First-principles data

[r²SCAN+rVV10] SrSn3Te4 (P4/mmm): 5s orbital population per Sn atom (occupied states) = 1.9, centre of gravity of the occupied Sn 5s states with respect to the top of the valence band = -6.44 eV, 5p orbital population per Sn atom (occupied states) = 1.9, 5s orbital population per Te atom (occupied states) = 1.8, centre of gravity of the occupied Te 5s states with respect to the top of the valence band = -11.43 eV, 5p orbital population per Te atom (occupied states) = 4.6
[r²SCAN] Ga₂HgMg₃Gd₃ (P6̄2m, no. 189): abs(m_spin) on Gd (SOC) = 7.18 Bohr magnetons
[r²SCAN+rVV10] Y₃Gd₅O₁₂ (I2₁2₁2₁, no. 24): bulk modulus B0 = 147 GPa
[GGA-PBEsol] Cd2HgSe2Te (P3m1): lowest Γ-point phonon frequency excluding acoustic modes (imaginary reported as negative) = 23.65 cm⁻¹, average lattice thermal conductivity at 300 K = 1.782 W/m·K, κph(300 K) perpendicular to the c axis = 1.888 W/m·K, c-axis phonon thermal conductivity κph at T = 300 K = 1.569 W/m·K, direction-averaged lattice contribution to the thermal conductivity at 300 K with every element isotopically pure = 1.794 W/m·K
[DFT-LDA] Ag₃V (I4/mmm, no. 139) (remark: not the ground state): total magnetic moment per atom = 0.6 μ_B/atom
[PET-OMat-S (machine-learned potential)] NiCo2S4 (I41/amd), Sb substituting for Ni, 1 in 4: substitutional energy = 2.0 eV
[r²SCAN with HSE06 band edges] Sr2ZnO3 (Pnma), Zn on Sr's site, site 4c at 0.22 0.25 0.95: photoluminescence linewidth at 300 K for recombination of a conduction-band electron with the defect in charge state +1 = 0.54 eV
[HSE] AlGaInScSe₆ (R3, no. 146): ΔEf = -0.9 eV/atom
[r²SCAN+rVV10] YCsTe₂ (R3̄m, no. 166): atomic volume = 39 A^3/atom
[r²SCAN] GdRh2Si2 (I4/mmm): density of states at the Fermi level = 0.25 per eV per atom
[r²SCAN+rVV10 shifted to the HSE06 gap] EuCl₂·2H₂O (C2/c, no. 15): long-wavelength refractive index = 1.69, high-frequency dielectric constant = 2.85, refractive index at 589 nm = 1.71, optical birefringence (λ → ∞) = 0.050, birefringence Δn at 589 nm = 0.052, Abbe number Vd = 40
[GGA-PBEsol] ordered BeCd₀.₅Zn₀.₅Se₂ (R3m, no. 160) (remark: without LO-TO splitting): top zone-centre optical mode = 545 cm⁻¹